DFT results

* Sc₂SeTe in #194: HSE06 unit cell volume 183.1 Å³, number of formula units Z 2, volume per atom 22.89 Å³
* Mg₄Zn₂STe₅ in #156: PBEsol unit cell volume (12 atoms) 281.5 Å³
* VCuSi in P21/c: r2SCAN unit cell volume (Z = 12) 445.7 Å³, volume per atom 12.38 Å³
* Ag2GaAlTe4 in Fmm2: PET-OMAD-S (machine-learned potential) unit cell volume 963.2 Å³, number of formula units Z 4
* Re₂Pt₄Si in #123: r2SCAN unit cell volume 105.9 Å³, number of atoms in the cell 7, volume per atom 15.13 Å³
* Rh3Ir in I4/mmm: r2SCAN unit cell volume (Z = 2) 110.6 Å³, volume per atom 13.82 Å³
* NbTa3Si4 in Pmm2: LDA unit cell volume (8 atoms) 122.5 Å³, volume per atom 15.31 Å³
* Fe2ZrO5 in Cmcm: r2SCAN+U unit cell volume 397.4 Å³, number of formula units Z 4